Calculated properties

We ran r2SCAN on Sr4S3O (space group #221) (remark: doubtful: it includes the strain energy of another functional's geometry) and found that its ΔE_mix vs. Fm-3m SrO and Fm-3m SrS is 166.1 meV/atom.